DFT results

C₁₀H₁₂ClNO₃ in P2₁ was studied in r2SCAN+rVV10, where its m*_DOS (electrons) equals 4.8 m_0, its effective density of states for electrons at T = 300 K equals 2.6e+20 cm^-3, its energy separation to the next conduction band equals 0.19 eV, its hole effective mass equals 20 m_0, its hole density-of-states effective mass equals 15 m_0 and its hole effective density of states (Nv) at 300 K equals 1.5e+21 cm^-3.
A random alloy of Sn₀.₂₅₆W₀.₇₄₄S₂ in R3m was studied in r2SCAN+rVV10 (remark: The semilocal gap was 0.10 eV narrower at other k-points than at the end members' valleys, so the gap is too wide by about that), where its mean nearest-neighbor W–S bond distance equals 2.42 Å and its mean nearest-neighbor Sn–S bond distance equals 2.59 Å.
Within r2SCAN+rVV10, the 121Sb Mössbauer spectrum of RbBaSbSe₄ in P2₁/m is found to have an isomer shift (IS) at the Sb site relative to InSb of 1.87 mm/s, a Sb quadrupole coupling constant of -1.41 mm/s, an EFG tensor eigenvalue Vzz for Sb of 3.21 ×10²¹ V/m² and an EFG asymmetry (Sb) of 0.28.
NbS₄ in C2/c was studied in r2SCAN with spin–orbit coupling (remark: The undoped crystal's own electrons and holes change the coefficient by 10 μV/K or more up to 10¹⁸ per cm³ at 900 K, and the second set's often at heavier doping and lower temperature too. Those values hang on the gap, and on giving electrons and holes the same relaxation time. r2SCAN usually makes a gap too narrow), where its undoped thermopower at 600 K with ∇T along the direction of best electrical conduction equals 794 μV/K, its undoped thermopower at 900 K with ∇T along the direction of best electrical conduction equals 560 μV/K, its Seebeck coefficient S of the undoped material at 600 K along the axis of second-highest conductivity equals -1036 μV/K, its Seebeck coefficient S of the undoped material at 900 K along the axis of second-highest conductivity equals -746 μV/K, its 600 K undoped thermopower along the axis of third-highest σ equals 116 μV/K and its 900 K undoped thermopower along the axis of third-highest σ equals -101 μV/K.
Within PBEsol, Ca₂CoCuO₄ in Immm (Immm-ordered, unlike-pair fraction 100%) is found to have a cell volume per atom of 12 Å³ per atom.
Within r2SCAN+rVV10, Cs₂NaGdP₂ in Ibam is found to have an elastic stiffness constant C44 of 6.5 GPa, an elastic stiffness constant C55 of 14.7 GPa and an elastic stiffness constant C66 of 8.5 GPa.
The 119Sn Mössbauer spectrum of MgAu₂Sn in Cmcm was studied in r2SCAN, where its chemical isomer shift of tin relative to SnO₂ or CaSnO₃ equals 2.47 mm/s, its Sn quadrupole splitting equals -0.65 mm/s, its EFG tensor eigenvalue Vzz for Sn equals 7.23 ×10²¹ V/m² and its EFG asymmetry (Sn) equals 0.70.
Sr2La4As3O2 in I4/mmm was studied in r2SCAN+rVV10, where its number of electrons in occupied 5d states per La atom equals 1.9, its centroid of the occupied La 5d PDOS (EF = 0) equals -2.90 eV, its number of electrons in occupied 4f states per La atom equals 0.2, its centroid of the occupied La 4f PDOS (EF = 0) equals -2.94 eV, its number of electrons in occupied 4s states per As atom equals 1.6 and its centroid of the occupied As 4s PDOS (EF = 0) equals -10.65 eV.